Computed values

Calculations on La2Ag3Pd [Pmm2] with PBEsol yield a cell volume (Z = 1) of 138.5 Å³ and a volume per atom of 23.09 Å³.
Calculations on LiAlVO3 [C2/m] with r2SCAN yield a unit cell volume of 204.7 Å³ and a number of formula units Z of 4.
Calculations on Na7Mn2Cl8F3 [Cmcm] with r2SCAN+U yield a volume of the conventional unit cell (80 atoms) of 1694 Å³ and a volume per atom of 21.18 Å³.
With r2SCAN+rVV10, we obtain for AgAu(OH)2 [P-1] a unit cell volume of 138.5 Å³ and a number of formula units Z of 2.
With vdW-DF-C09, we obtain for Ni3Fe3Sn2 [P-6m2] a unit-cell volume (Z = 1) of 103.7 Å³.
With PBEsol, we obtain for Hg6STe5 [P3m1] a unit cell volume of 397.0 Å³ and a number of formula units Z of 1.
With r2SCAN+rVV10, we obtain for Na2Sn(OH)6 [R-3] a unit cell volume (hexagonal axes, Z = 3) of 416.2 Å³ and a volume per atom of 9.250 Å³.
With r2SCAN, we obtain for LiAgIn2Se2S2 [C2] a unit cell volume of 405.8 Å³, a number of atoms in the cell of 16 and a volume per atom of 25.36 Å³.
Calculations on CdI2-type SiS2 [P-3m1] with optB88-vdW yield a unit cell volume of 55.23 Å³, a number of formula units Z of 1 and a volume per atom of 18.41 Å³.
With r2SCAN+rVV10, we obtain for NaCl-type ScSb a cell volume of 201.5 Å³, a number of formula units Z of 4 and a volume per atom of 25.19 Å³.
With r2SCAN, we obtain for AgAlSe2 [P3m1] a conventional cell volume (4 atoms) of 85.68 Å³.
With BEEF-vdW, we obtain for Hg6ZnCdTe8 [P1] a unit cell volume of 593.8 Å³ and a number of formula units Z of 1.
Calculations on RbKAu2 [Fm-3m] with PBE yield a unit cell volume of 554.7 Å³ and a number of formula units Z of 4.
With PBEsol, we obtain for Ti2VTe4 [P-1] a cell volume V of 158.5 Å³, a number of atoms in the cell of 7 and a volume per atom of 22.64 Å³.
Calculations on BaBiBS4 [C2/m] with r2SCAN yield a volume of the unit cell of 716.5 Å³ and a number of formula units Z of 4.
Calculations on ScAl2N3 [P3m1] with PBE yield a unit cell volume of 71.84 Å³ and a number of formula units Z of 1.